DFT results

r²SCAN predicts that monoclinic CuGeHf<sub>2</sub> (space group P2<sub>1</sub>/m, #11) has a spectral reflectance R(λ) at 450 nm of 35 %, a spectral reflectance R(λ) at 550 nm of 45 %, a spectral reflectance R(λ) at 633 nm of 46 % and a spectral reflectance R(λ) at 650 nm of 47 %. r²SCAN gives orthorhombic AgPt<sub>4</sub>Zn<sub>8</sub> (space group Pmm2, #25) a spectral reflectance R(λ) at 450 nm of 54 %, a spectral reflectance R(λ) at 550 nm of 61 %, a spectral reflectance R(λ) at 633 nm of 65 % and a spectral reflectance R(λ) at 650 nm of 66 %. r²SCAN predicts that orthorhombic Ag<sub>3</sub>Au<sub>2</sub>Zr<sub>2</sub> (space group Cmmm, #65) has a spectral reflectance R(λ) at 450 nm of 54 %, a spectral reflectance R(λ) at 550 nm of 58 %, a spectral reflectance R(λ) at 633 nm of 62 % and a spectral reflectance R(λ) at 650 nm of 64 %. r²SCAN gives orthorhombic Al<sub>9</sub>Ca<sub>2</sub>Ni<sub>3</sub> (space group Cmcm, #63) a spectral reflectance R(λ) at 450 nm of 60 %, a spectral reflectance R(λ) at 550 nm of 60 %, a spectral reflectance R(λ) at 633 nm of 58 % and a spectral reflectance R(λ) at 650 nm of 58 %. r²SCAN predicts that monoclinic HfSc<sub>6</sub>Zr<sub>5</sub> (space group C2/m, #12) has a spectral reflectance R(λ) at 450 nm of 50 %, a spectral reflectance R(λ) at 550 nm of 51 %, a spectral reflectance R(λ) at 633 nm of 59 % and a spectral reflectance R(λ) at 650 nm of 60 %. r²SCAN gives Zr6As2S (space group C2/m) a spectral reflectance R(λ) at 450 nm of 49 %, a spectral reflectance R(λ) at 550 nm of 52 %, a spectral reflectance R(λ) at 633 nm of 52 % and a spectral reflectance R(λ) at 650 nm of 52 %. r²SCAN gives Ir2CrAl (space group I4/mmm) a spectral reflectance R(λ) at 450 nm of 57 %, a spectral reflectance R(λ) at 550 nm of 57 %, a spectral reflectance R(λ) at 633 nm of 56 % and a spectral reflectance R(λ) at 650 nm of 56 %. r²SCAN gives orthorhombic Al<sub>8</sub>La<sub>3</sub>Pd<sub>3</sub> (space group Immm, #71) a spectral reflectance R(λ) at 450 nm of 60 %, a spectral reflectance R(λ) at 550 nm of 58 %, a spectral reflectance R(λ) at 633 nm of 59 % and a spectral reflectance R(λ) at 650 nm of 59 %. r²SCAN+rVV10 gives hexagonal LaPdSb (space group P6<sub>3</sub>/mmc, #194) a spectral reflectance R(λ) at 450 nm of 43 %, a spectral reflectance R(λ) at 550 nm of 41 %, a spectral reflectance R(λ) at 633 nm of 54 % and a spectral reflectance R(λ) at 650 nm of 55 %. r²SCAN gives D022 NbPd3 (space group I4/mmm) a spectral reflectance R(λ) at 450 nm of 64 %, a spectral reflectance R(λ) at 550 nm of 54 %, a spectral reflectance R(λ) at 633 nm of 56 % and a spectral reflectance R(λ) at 650 nm of 56 %. r²SCAN gives orthorhombic CuTa<sub>5</sub> (space group Cmmm, #65) a spectral reflectance R(λ) at 450 nm of 52 %, a spectral reflectance R(λ) at 550 nm of 57 %, a spectral reflectance R(λ) at 633 nm of 62 % and a spectral reflectance R(λ) at 650 nm of 63 %. r²SCAN predicts that tetragonal LaPdSc<sub>2</sub> (space group P4/mmm, #123) has a spectral reflectance R(λ) at 450 nm of 61 %, a spectral reflectance R(λ) at 550 nm of 59 %, a spectral reflectance R(λ) at 633 nm of 60 % and a spectral reflectance R(λ) at 650 nm of 60 %. r²SCAN gives hexagonal AgYZn<sub>4</sub> (space group P6/mmm, #191) a spectral reflectance R(λ) at 450 nm of 47 %, a spectral reflectance R(λ) at 550 nm of 68 %, a spectral reflectance R(λ) at 633 nm of 76 % and a spectral reflectance R(λ) at 650 nm of 77 %. r²SCAN gives tetragonal AgBaCuSn<sub>2</sub> (space group I-4m2, #119) a spectral reflectance R(λ) at 450 nm of 50 %, a spectral reflectance R(λ) at 550 nm of 45 %, a spectral reflectance R(λ) at 633 nm of 45 % and a spectral reflectance R(λ) at 650 nm of 46 %. r²SCAN gives hexagonal Ag<sub>3</sub>Ga<sub>3</sub>Zn (space group P6<sub>3</sub>/m, #176) a spectral reflectance R(λ) at 450 nm of 81 %, a spectral reflectance R(λ) at 550 nm of 81 %, a spectral reflectance R(λ) at 633 nm of 82 % and a spectral reflectance R(λ) at 650 nm of 82 %. r²SCAN predicts that ScCo2Al (space group P4/mmm) has a spectral reflectance R(λ) at 450 nm of 46 %, a spectral reflectance R(λ) at 550 nm of 53 %, a spectral reflectance R(λ) at 633 nm of 52 % and a spectral reflectance R(λ) at 650 nm of 52 %.